Calculated properties

r2SCAN+SOC predicts that MnNi3 in I4/mmm has a μ₀M_spin of 1.47 T. Experimentally, MnNi3 (Cu3Au type, ordered, Pm-3m) has a saturation magnetisation of 1.11 T (annealed near 400 C, low temperature, approximate).
r2SCAN meta-GGA predicts that Ca3MgSn2 in Ibam has an rms vibrational amplitude of Ca in the a direction at 298 K of 0.134 Å, an RMS atomic displacement (Ca, b axis, 298 K) of 0.115 Å, an rms displacement of Ca along c at 298 K of 0.125 Å, an rms vibrational amplitude of Mg in the a direction at 298 K of 0.114 Å, an RMS atomic displacement (Mg, b axis, 298 K) of 0.118 Å and an rms displacement of Mg along c at 298 K of 0.120 Å.
RPBE predicts that the (102) La4BiSe3 surface in Pmmm has a non-dissociative N2 adsorption energy with the RPBE functional of -0.14 eV.
MACE-MPA-0 (machine-learned potential) gives InB3Sb2As2 in Amm2 (under biaxial strain of -4.5% in the (001) plane, other dimensions fixed) a wavenumber of the lowest-lying optical phonon at the Brillouin zone centre (negative if imaginary) of 35.45 cm-1.